## trigonal I2 Te1 [#164]
r2SCAN+rVV10 results
magnetic moment: 0.0 μB per atom

## ScTi2Os3 [P4/mmm]
r²SCAN results
magnetic moment: 0.0 μB per atom

## ScSiTe3 [R-3]
vdW-DF3-opt2 results
E_form: -0.7 eV atom⁻¹

## orthorhombic Bi2 Se3 [#60], spin-restricted
r2SCAN+rVV10 results
calculated density: 7.30 g cm⁻³
E_coh: 3.02 eV atom⁻¹
expt.: Bi2 Se3 (R-3m): density 7.51 g/cm³ (298 K), cohesive energy 2.62 eV per atom (heats of formation)

## cubic ordered MoGe0.5Si0.5 [#225]
PBEsol results
mean atomic volume: 14 Å³/atom

## KCuMnF6 [P2/m]
r²SCAN results
remark: the magnetic order is undecided
maximum magnetic moment on an individual atom: 3.26 Bohr magnetons
μ_0M: 0.37 T
magnetic energy difference ΔE = E_other − E_FM (lowest-energy other order): -77 meV per magnetic atom

## cubic Ta1 V3 [#225]
PET-OMAD-S (machine-learned potential) results
B_0: 165 GPa

## monoclinic P2 S7 Si3 [#5]
the Bethe-Salpeter equation (on r2SCAN's bands) results
Bethe-Salpeter binding energy E_b of the first singlet exciton: 0.775 eV
exciton singlet–triplet splitting: 371.5 meV